| Crystal | Space group | System | Method | Result | measured |
|---|---|---|---|---|---|
| Na$_{3}$AgGe$_{2}$S$_{6}$ | P1 | - | r2SCAN | mass per unit volume 2.943 g/cc; mean nearest-neighbour distance 2.361 Å; lattice parameter along the a axis 5.971 Å; b lattice parameter 7.383 Å; c-axis lattice parameter 7.525 Å; average distance from Ag to its 4 nearest neighbors 2.616 Å | - |
| Ra2PdH4 | P-3m1 | - | r2SCAN | mass per unit volume 6.75 g/cc; cohesive energy of the solid 2.77 eV atom⁻¹ | - |
| LiInP$_{2}$Se$_{6}$ | P$\bar{3}$1c | - | r2SCAN+rVV10 | mass per unit volume 4.55 g/cc; E$_{compound}$ − E$_{competing}$ phases -30 meV/atom; cohesive energy of the solid 3.29 eV atom⁻¹ | - |
| FePdF$_{5}$ | P$\bar{1}$ | - | r2SCAN+U | mass per unit volume 4.76 g/cc; E$_{compound}$ − E$_{competing}$ phases 37 meV/atom | - |
| Rb$_{2}$CoH$_{5}$ | Fmm2 | - | r2SCAN | mass per unit volume 2.62 g/cc; cohesive energy of the solid 2.32 eV atom⁻¹ | - |
| ZrMnFePt$_{5}$ | I4mm | - | r2SCAN | mass per unit volume 15.94 g/cc; E$_{compound}$ − E$_{competing}$ phases 47 meV/atom; cohesive energy of the solid 6.04 eV atom⁻¹; electronic density of states at the Fermi level N(E$_{F}$) 0.40 per eV per atom | - |
| Ti$_{2}$N$_{2}$S | P$\bar{3}$m1 | - | r2SCAN | mass per unit volume 4.28 g/cc; cohesive energy of the solid 5.97 eV atom⁻¹ | - |
| KPt$_{2}$B$_{2}$ | I4/mmm | - | r2SCAN | mass per unit volume 7.99 g/cc; E$_{compound}$ − E$_{competing}$ phases 329 meV/atom; cohesive energy of the solid 5.03 eV atom⁻¹; electronic density of states at the Fermi level N(E$_{F}$) 0.52 per eV per atom | - |
| LaGdRhTe$_{3}$ | Cmcm | - | r2SCAN | mass per unit volume 7.63 g/cc; E$_{compound}$ − E$_{competing}$ phases 107 meV/atom; cohesive energy of the solid 4.74 eV atom⁻¹; electronic density of states at the Fermi level N(E$_{F}$) 0.56 per eV per atom | - |
| Na$_{4}$AuPbSb | R3m | - | PBE | mass per unit volume 5.39 g/cc; E$_{compound}$ − E$_{competing}$ phases 39 meV/atom; cohesive energy of the solid 2.19 eV atom⁻¹; electronic density of states at the Fermi level N(E$_{F}$) 0.25 per eV per atom | - |
| V$_{2}$O$_{5}$ | C2 | - | r2SCAN | mass per unit volume 4.18 g/cc; E$_{compound}$ − E$_{competing}$ phases 78 meV/atom; cohesive energy of the solid 5.76 eV atom⁻¹ | V2O5 (Pmmn): density = 3.335 g/cm³, cohesive energy = 5.6292 eV per atom (0 K) |
| PtAu$_{7}$In$_{2}$ | Pm | - | r2SCAN | mass per unit volume 16.78 g/cc; E$_{compound}$ − E$_{competing}$ phases 36 meV/atom; cohesive energy of the solid 3.59 eV atom⁻¹; electronic density of states at the Fermi level N(E$_{F}$) 0.27 per eV per atom | - |
| Mg$_{6}$PtO$_{8}$ | Pmmm | - | r2SCAN | mass per unit volume 5.13 g/cc; E$_{compound}$ − E$_{competing}$ phases 43 meV/atom; cohesive energy of the solid 5.06 eV atom⁻¹ | - |
| Tl2PbSiTe4 | I-42m | - | r2SCAN+rVV10 | mass per unit volume 7.24 g/cc; E$_{compound}$ − E$_{competing}$ phases 16 meV/atom; cohesive energy of the solid 3.13 eV atom⁻¹ | - |
| IrSi$_{3}$BAs$_{4}$ | P1 | - | r2SCAN | mass per unit volume 6.21 g/cc; E$_{compound}$ − E$_{competing}$ phases 16 meV/atom; cohesive energy of the solid 4.60 eV atom⁻¹ | - |
| Li$_{4}$HgS$_{3}$ | P4/mmm | - | r2SCAN | mass per unit volume 3.12 g/cc; E$_{compound}$ − E$_{competing}$ phases 30 meV/atom; cohesive energy of the solid 3.12 eV atom⁻¹ | - |
| Ni$_{3}$In$_{2}$O$_{6}$ | C2/m | - | r2SCAN+U | mass per unit volume 6.76 g/cc; E$_{compound}$ − E$_{competing}$ phases 132 meV/atom | - |
| Ba$_{2}$HfSe$_{4}$ | I4/mmm | - | r2SCAN+rVV10 | mass per unit volume 5.93 g/cc; E$_{compound}$ − E$_{competing}$ phases 40 meV/atom; cohesive energy of the solid 5.18 eV atom⁻¹ | - |
| Ba2LaNbO6 | C2/m | - | r2SCAN | mass per unit volume 6.18 g/cc; cohesive energy of the solid 6.44 eV atom⁻¹ | - |
| LiCaC2N | P1 | - | r2SCAN | mass per unit volume 2.26 g/cc; cohesive energy of the solid 5.21 eV atom⁻¹ | - |
| NaMgH3 | Pnma | - | r2SCAN | mass per unit volume 1.52 g/cc; E$_{compound}$ − E$_{competing}$ phases -16 meV/atom; cohesive energy of the solid 2.26 eV atom⁻¹ | - |
| FeSbTe | P2$_{1}$/c | - | r2SCAN | mass per unit volume 7.91 g/cc; E$_{compound}$ − E$_{competing}$ phases 82 meV/atom; cohesive energy of the solid 3.17 eV atom⁻¹; electronic density of states at the Fermi level N(E$_{F}$) 0.13 per eV per atom | density = 7.97 g/cm³ (arsenopyrite type, 298 K, X-ray density) |
| Sc$_{2}$Co$_{8}$Ni$_{13}$B$_{6}$ | Fm$\bar{3}$m | - | PBEsol | mass per unit volume 8.15 g/cc; electronic density of states at the Fermi level N(E$_{F}$) 0.93 per eV per atom | - |
| Ni$_{8}$B$_{4}$H$_{3}$ | P$\bar{4}$2m | - | r2SCAN | mass per unit volume 7.80 g/cc; cohesive energy of the solid 4.74 eV atom⁻¹; electronic density of states at the Fermi level N(E$_{F}$) 0.268 per eV per atom | - |
| Rb$_{2}$AgVSe$_{4}$ | Fddd | - | r2SCAN | mass per unit volume 4.26 g/cc; cohesive energy of the solid 3.42 eV atom⁻¹ | - |
| Os$_{13}$Be$_{5}$Ga$_{2}$ | P$\bar{6}$m2 | nonmagnetic calculation | r2SCAN | mass per unit volume 17.28 g/cc; cohesive energy of the solid 6.45 eV atom⁻¹; electronic density of states at the Fermi level N(E$_{F}$) 0.67 per eV per atom | - |
| NbMo | Pm$\bar{3}$m | - | PBEsol | mass per unit volume 9.626 g/cc; mean nearest-neighbour distance 2.766 Å; lattice parameter along the a axis 3.194 Å; ⟨d$_{NN}$⟩ (Nb site, 8-fold coordination) 2.766 Å | - |
| KCaBi | P63/mmc | - | r2SCAN+rVV10 | mass per unit volume 4.82 g/cc; E$_{compound}$ − E$_{competing}$ phases 48 meV/atom; cohesive energy of the solid 2.72 eV atom⁻¹ | - |
| ZrCuSiP | P4/nmm | - | r2SCAN | mass per unit volume 5.83 g/cc; E$_{compound}$ − E$_{competing}$ phases 18 meV/atom; cohesive energy of the solid 5.20 eV atom⁻¹; electronic density of states at the Fermi level N(E$_{F}$) 0.14 per eV per atom | - |
| Co$_{19}$O$_{20}$ | P$\bar{1}$ | - | r2SCAN+U | mass per unit volume 6.27 g/cc | - |
| Na2TaSbO6 | P21/c | - | r2SCAN | mass per unit volume 6.42 g/cc; E$_{compound}$ − E$_{competing}$ phases 19 meV/atom; cohesive energy of the solid 5.29 eV atom⁻¹ | - |
| RhSi$_{3}$P$_{3}$ | Cm | - | r2SCAN | mass per unit volume 3.98 g/cc; E$_{compound}$ − E$_{competing}$ phases -99 meV/atom; cohesive energy of the solid 4.72 eV atom⁻¹ | - |